Compound; Symmetry; Functional; Result
rhombohedral Co2Cu3; No. 166; MACE-MPA-0 (machine-learned potential); unit cell volume (hexagonal axes, Z = 3) 172.5 Å³
trigonal K3Cu2Cl9; No. 164; r2SCAN; "unit cell volume 335.7 Å³; number of formula units Z 1"
BaSnF4; P4/nmm; PBE+D3; volume of the conventional unit cell (Z = 2) 214.5 Å³
rhombohedral CaAgCl6; No. 166; LDA; "unit cell volume (hexagonal axes, Z = 3) 615.9 Å³; volume per atom 25.66 Å³"
orthorhombic LuFe4Zn8; No. 42; PBE; "unit-cell volume 759.2 Å³; number of atoms in the cell 52"
wurtzite cadmium monoxide; No. 186; LDA; volume of the conventional unit cell (Z = 2) 62.46 Å³
tetragonal CaZn3In; No. 107; PBEsol; "volume of the conventional unit cell 200.8 Å³; number of atoms in the cell 10"
GaNbS2Se2; Pm; r2SCAN+D3(BJ); "unit-cell volume 135.2 Å³; number of atoms in the cell 6; volume per atom 22.53 Å³"